Task: estimate the PBEsol result for zinc-blende NbN (F-43m).
Answer: cell volume V (Z = 4) 105.2 Å³

Task: estimate the SOGGA result for zinc-blende SnGe.
Answer: cell volume V 225.7 Å³ and number of formula units Z 4

Q: What does r2SCAN+rVV10 give for Rb2Ag2CdHgSe4 (C222)?
A: The cell volume V is 539.3 Å³ and the number of formula units Z is 2.

Q: What does PBEsol give for Ag2Sb2Se5S (Cm)?
A: The cell volume V (20 atoms) is 525.2 Å³ and the volume per atom is 26.26 Å³.

Task: estimate the WC result for zinc-blende BP (F-43m).
Answer: cell volume V (Z = 4) 94.65 Å³

Q: What does vdW-DF-cx give for defect chalcopyrite ZnGa2S4 (I-4)?
A: The cell volume V is 286.9 Å³ and the number of atoms in the cell is 14.

Task: estimate the PBE+D3(BJ) result for WPtS4 (tungsten platinum sulfide) (P2/m).
Answer: cell volume V 109.7 Å³ and number of formula units Z 1

Task: estimate the HSE06 result for Al3N2Sb (P3m1).
Answer: cell volume V (Z = 1) 91.05 Å³

Task: estimate the r2SCAN+rVV10 result for BaAs2P (C2/m).
Answer: cell volume V (Z = 4) 422.1 Å³

Task: estimate the vdW-DF3-opt2 result for α-Li3N.
Answer: cell volume V (Z = 1) 43.48 Å³ and volume per atom 10.87 Å³

Q: What does r2SCAN give for Ir6InSn2B3 (iridium indium tin boride) (P-62m)?
A: The cell volume V is 359.0 Å³ and the number of atoms in the cell is 24.

Task: estimate the LDA result for Ba2YTaO6 (Fm-3m).
Answer: cell volume V (40 atoms) 579.3 Å³ and volume per atom 14.48 Å³

Task: estimate the LDA result for the Ga-Ru compound Ga2Ru (P4/mmm).
Answer: cell volume V 48.85 Å³ and number of formula units Z 1

Task: estimate the PBE result for TaNb3P4 (tantalum niobium phosphide) (Cmmm).
Answer: cell volume V 260.3 Å³, number of formula units Z 2 and volume per atom 16.27 Å³

Q: What does r2SCAN+D3(BJ) give for Si2SSe3 (C2/m)?
A: The cell volume V is 650.2 Å³ and the number of formula units Z is 4.

Q: What does r2SCAN-L give for Ru2CoAl4 (P4/mmm)?
A: The cell volume V (Z = 1) is 98.88 Å³ and the volume per atom is 14.13 Å³.

Q: What does optB88-vdW give for GeBi2Te4 (R-3m)?
A: The cell volume V (hexagonal axes, Z = 3) is 701.2 Å³.

Q: What does PBEsol give for SrCaBeP2 (strontium calcium beryllium phosphide) (Cmc21)?
A: The cell volume V (20 atoms) is 424.7 Å³.

Task: estimate the SevenNet-l3i5 (machine-learned potential) result for the Nb-Mo-Co compound NbMoCo10 (R-3).
Answer: cell volume V (hexagonal axes, Z = 3) 419.6 Å³

Task: estimate the EAM (force field) result for L11 PtCo (R-3m) (remark: not the ground state).
Answer: cell volume V (hexagonal axes, 6 atoms) 77.45 Å³ and volume per atom 12.91 Å³

Task: estimate the SevenNet-0 (machine-learned potential) result for Hg4SeS3 (P-43m).
Answer: cell volume V 224.2 Å³ and number of atoms in the cell 8

Task: estimate the LDA result for Re2IrNi3Ga2 (P-4m2).
Answer: cell volume V (Z = 1) 99.29 Å³

Q: What does r2SCAN give for the Li-Sr-Sn compound Li2Sr2Sn3 (Cmcm)?
A: The cell volume V (28 atoms) is 792.7 Å³ and the volume per atom is 28.31 Å³.

Task: estimate the r2SCAN+rVV10 result for Na4TlBr5 (Immm).
Answer: cell volume V (Z = 2) 562.2 Å³

Q: What does r2SCAN give for SrCu2O3 (strontium copper oxide) (Cmmm)?
A: The cell volume V (Z = 2) is 158.3 Å³ and the volume per atom is 13.19 Å³.

Task: estimate the GFN1-xTB (tight binding) result for AlGa3O6 (aluminum gallium oxide) (Cm).
Answer: cell volume V 221.1 Å³ and number of formula units Z 2

Q: What does r2SCAN+U give for Rb3MnF6 (I41/a)?
A: The cell volume V (Z = 16) is 2822 Å³.

Task: estimate the PET-OMat-S (machine-learned potential) result for the Cu-In-Sn compound Cu6InSn (Fm-3m).
Answer: cell volume V (32 atoms) 460.8 Å³ and volume per atom 14.40 Å³

Q: What does HSE06 give for SrCeGd11Cu3O24 (P1)?
A: The cell volume V (Z = 1) is 556.0 Å³ and the volume per atom is 13.90 Å³.

Task: estimate the r2SCAN result for Cu2NiO3 (copper nickel oxide) (Pmmn).
Answer: cell volume V 117.0 Å³ and number of atoms in the cell 12

Q: What does r2SCAN give for CeNb3O9 (cerium niobium oxide) (C2/m)?
A: The cell volume V is 624.5 Å³ and the number of formula units Z is 4.

Task: estimate the PBEsol result for SnPbGe5Se5Te2 (Imm2).
Answer: cell volume V 697.2 Å³, number of formula units Z 2 and volume per atom 24.90 Å³